Simulation summary

AcLa$_{2}$O$_{4}$I (space group P4/mmm, #123) was studied in r²SCAN, where its cell volume (Z = 1) equals 174.0 Å³.
Within PBEsol, NbTe$_{4}$ (niobium tetratelluride) (space group P4/mcc, #124) is found to have a conventional cell volume of 285.7 Å³, a number of atoms in the cell of 10 and a volume per atom of 28.57 Å³.
HfCu$_{2}$ (space group P6/mmm, #191) was studied in PET-MAD-S 1.6 (machine-learned potential), where its cell volume V (Z = 1) equals 44.37 Å³ and its volume per atom equals 14.79 Å³.
Zr$_{4}$CoPd (space group P4/mmm, #123) was studied in PBEsol, where its unit cell volume equals 111.0 Å³ and its number of atoms in the cell equals 6.
YbPtP (space group P$\bar{6}$m2, #187) was studied in r²SCAN, where its unit cell volume (3 atoms) equals 57.27 Å³ and its volume per atom equals 19.09 Å³.
Within r2SCAN+rVV10, Mg2GeSe4 (space group I-42m) is found to have a cell volume of 379.7 Å³, a number of formula units Z of 2 and a volume per atom of 27.12 Å³.
Within LAK, Na$_{2}$FCl (space group P4/mmm, #123) is found to have a conventional cell volume (4 atoms) of 69.35 Å³.
Within r²SCAN, NdZrIr (space group Pnma) is found to have a unit cell volume of 282.0 Å³ and a number of formula units Z of 4.
Mg3WN4 (space group Pmn21) was studied in HSE06, where its volume of the conventional unit cell (16 atoms) equals 205.1 Å³.
Within r²SCAN, ErCuPb (space group P6$_{3}$mc, #186) is found to have a cell volume (Z = 2) of 130.7 Å³.
Within GFN1-xTB (tight binding), B8 aluminum arsenide (remark: doubtful: it relaxed to a cell whose proportions differ from the given one's by over 8%) is found to have a unit cell volume (4 atoms) of 66.92 Å³.
GaP (gallium phosphide) was studied in PBE, where its unit cell volume equals 166.9 Å³ and its number of formula units Z equals 4.
Within r2SCAN+U, BaNi$_{2}$TiO$_{6}$ (space group P1, #1) is found to have a cell volume V (80 atoms) of 928.0 Å³.
Cs2NaCoF6 (space group Fm-3m) was studied in r2SCAN+rVV10, where its volume of the conventional unit cell (Z = 4) equals 639.2 Å³.
TaWN2 (space group Pmn21) was studied in rMS-RPBEl, where its unit cell volume (Z = 2) equals 98.91 Å³ and its volume per atom equals 12.36 Å³.
Within AM05, CdAl$_{4}$As$_{4}$S (space group R3m, #160) is found to have a unit-cell volume (hexagonal axes) of 699.3 Å³ and a number of atoms in the cell of 30.